With r2SCAN meta-GGA, we obtain for a (110)-oriented surface of Sc$_{2}$Ni$_{2}$In (space group P4/mbm) (top layer half a plane of In, then Sc) a work function Φ of 4.06 eV. With r2SCAN meta-GGA, we obtain for the (110) surface of HfHg6 (space group P4/mmm) a work function Φ of 3.86 eV. Calculations on a (100) film of ZrAgAl (about 11 Å thick, with Cu for the outermost Ag) with HISS yield a work function Φ of 3.74 eV. Calculations on a (111)-oriented surface of Y$_{2}$Ni$_{2}$In (space group Cmmm) (spin-paired calculation) with DFT (PBEsol) yield a work function Φ of 3.64 eV. With r2SCAN meta-GGA, we obtain for a (210)-oriented surface of FeNiBe$_{2}$ (space group P4/mmm) a work function Φ of 4.41 eV. Calculations on a (101)-oriented surface of LaIrGe$_{3}$ (space group I4mm) (top layer half a plane of La, then Ge) with r2SCAN meta-GGA yield a work function Φ of 3.21 eV. Calculations on a (110)-oriented surface of YNiSn$_{3}$ (space group Cmmm) (spin-paired calculation) with r2SCAN meta-GGA yield a work function Φ of 4.27 eV. Calculations on a (110) slab of Ti$_{2}$MoAl (≈14 Å thick, Ti → Nb substitution at the outermost Ti sites) with HSE06 hybrid DFT yield a work function Φ of 4.95 eV. With HSE06 hybrid DFT, we obtain for a (100)-oriented surface of Pd$_{3}$InSn (space group C2/m) (14.6 Å thick) a work function Φ of 4.25 eV. With r2SCAN meta-GGA, we obtain for a (10-1)-oriented surface of Sc$_{6}$SiS$_{5}$ (space group C2/m) (top layer Sc$_{6}$SiS$_{5}$, then Sc$_{6}$SiS$_{5}$) a work function Φ of 2.99 eV. Calculations on a (001)-oriented surface of Pd$_{5}$Se$_{2}$ (space group C2/c) (10.9 Å thick) with r²SCAN+SOC yield a work function Φ of 5.03 eV. With HSE06 hybrid DFT, we obtain for a (110)-oriented surface of Pt$_{2}$AuZn$_{3}$ (space group P4/mmm) (6.0 Å thick) a work function Φ of 4.65 eV. With r2SCAN meta-GGA, we obtain for a (211)-oriented surface of WAl$_{12}$ (space group Im-3) (top layer 2 Al, then Al) a work function Φ of 4.17 eV. With r²SCAN+rVV10, we obtain for a (111)-oriented surface of C54 TiGe$_{2}$ a work function Φ of 4.47 eV. With r²SCAN+rVV10, we obtain for a (20-1)-oriented surface of La$_{4}$B$_{2}$CI$_{5}$ (space group C2/m) (top layer I, then 2 La (out of La$_{2}$I) and I) a work function Φ of 2.58 eV. Calculations on a (110)-oriented surface of MgY$_{2}$ (space group P4/mmm) (7.8 Å thick) with DFT (PBEsol) yield a work function Φ of 3.28 eV. Calculations on a (100)-oriented surface of BaMg$_{5}$Ag$_{2}$ (space group Immm) (top layer BaMg$_{5}$Ag$_{2}$, then BaMg$_{5}$Ag$_{2}$) with r2SCAN meta-GGA yield a work function Φ of 3.31 eV. With r2SCAN meta-GGA, we obtain for a (10-10)-oriented surface of GdAgGe (space group P-62m) (top layer half a plane of Ag, then GdAgGe) a work function Φ of 3.78 eV. With DFT (PBEsol), we obtain for a (010)-oriented surface of Ba$_{2}$AuCu (space group Amm2) (6.8 Å thick) a work function Φ of 2.94 eV. Calculations on a (110)-oriented surface of Ti$_{2}$CO (space group I4$_{1}$/amd) (4.5 Å thick) with DFT (PBEsol) yield a work function Φ of 3.34 eV. Calculations on a (211)-oriented surface of CuAl2-type Ta$_{2}$Ni (spin-paired calculation) with r2SCAN meta-GGA yield a work function Φ of 4.45 eV. With v2-sregTM, we obtain for a (101) slab of RuIrCu (≈10-Å-thick layer) a work function Φ of 4.76 eV. With r2SCAN meta-GGA, we obtain for a (01-12)-oriented surface of Mg$_{2}$RuZn$_{3}$ (space group R-3m) a work function Φ of 3.23 eV. Calculations on a (001)-oriented surface of SrRh$_{2}$P$_{2}$ (space group I4/mmm) with r2SCAN meta-GGA yield a work function Φ of 1.64 eV. Calculations on a (10-11)-oriented surface of LaTiGe$_{3}$ (space group P6$_{3}$/mmc) (top layer half a plane of Ge, then Ti) with r2SCAN meta-GGA yield a work function Φ of 4.38 eV. With r2SCAN meta-GGA, we obtain for the PrCo2In (001) surface (space group No. 51) (In-terminated, with Pr beneath) a work function Φ of 3.54 eV. Calculations on the (11-20) surface of LuCo3B2 (space group P6/mmm) (ending in 2 Co over LuCoB2) with r2SCAN meta-GGA yield a work function Φ of 4.22 eV. Calculations on a (001) film of ZnInGa (about 12 Å thick (on the ordered crystal's own axes)) with r2SCAN meta-GGA yield a work function Φ of 4.16 eV. With TASK, we obtain for a (110)-oriented surface of NbPd (space group P4/mmm) (9.8 Å thick) a work function Φ of 3.72 eV. Calculations on the (40-1) surface of Zr4Ga2S (space group C2/m) with r2SCAN meta-GGA yield a work function Φ of 3.39 eV. Calculations on a (100)-oriented surface of Mg$_{2}$Si (space group Pnma) (top layer Mg, then Mg and 2 Si) with r2SCAN meta-GGA yield a work function Φ of 3.11 eV. Calculations on a (001)-oriented surface of Rh$_{2}$AuSn$_{4}$ (space group C2/m) with r2SCAN meta-GGA yield a work function Φ of 4.52 eV.